Simulation summary

formula & symmetry & functional & lightness (L*) & color coordinate a* & CIELAB b* (+ yellow, − blue) & C*ab \\
\hline
Ni2ZnGa & P4/mmm, no. 123 & r²SCAN & 75 & 2 & 11 & 11 \\
Pd3In2Bi2 & R-3m, no. 166 & r2SCAN+rVV10 & 79 & 0.00 & 6 & 6 \\
NiPd3P2 & Ibam, no. 72 & r²SCAN & 72 & 4 & 4 & 6 \\
Ag6ZnGa8 & R-3, no. 148 & r²SCAN & 89 & 0.00 & 0.00 & 0.00 \\
Co2TiSn & P6_3/mmc, no. 194 & r²SCAN & 77 & 5 & -4 & 6 \\
BaAu2 & I4_1/amd, no. 141 & r²SCAN & 77 & -5 & 4 & 6 \\
LaTi2Pt2 & I4/mmm, no. 139 & r²SCAN & 78 & 2 & 8 & 8 \\
Lu2AlSi2 & Immm & r²SCAN & 76 & 1 & 0.00 & 1 \\
La2NiC4 & Ibam, no. 72 & r²SCAN & 71 & -4 & 6 & 7 \\
La4NiPt2 & C2/m, no. 12 & r²SCAN & 77 & -2 & 5 & 5 \\
YSc2In9 & P4/mmm, no. 123 & r²SCAN & 87 & -1 & 6 & 6 \\
CrCo2GaC & P4/mmm, no. 123 & r²SCAN & 74 & 4 & 4 & 5 \\
NbGe & P2_13, no. 198 & r²SCAN & 75 & 3 & 4 & 5 \\
Sc6P2Te3S & C2/m & r²SCAN & 63 & 6 & 5 & 7 \\
Cu5Te2S2 & C2/m, no. 12 & r²SCAN & 63 & 2 & 8 & 8 \\
LaCu3 & Pmmn, no. 59 & r²SCAN & 80 & 6 & 7 & 9 \\